r²SCAN run on RaMgPH [P3m1, #156] finished: 3p orbital population per P atom (occupied states) = 5.0, band center ε_3p − E_VBM of occupied P states = -0.86 eV, 1s orbital population per H atom (occupied states) = 1.7, band center ε_1s − E_VBM of occupied H states = -2.69 eV
Eliashberg theory (on r²SCAN's linear response, with PBEsol's spin-orbit correction) run on Hf4Zn2O [C2/m, #12] finished: clean-limit coherence length (r2SCAN, with any SOC correction) = 81 nm, product λ⟨ω²⟩ of EPC constant and mean square phonon frequency in r2SCAN, with any SOC correction = 224 meV², α²F-weighted log-average phonon energy from r2SCAN, including any correction for SOC = 12.7 meV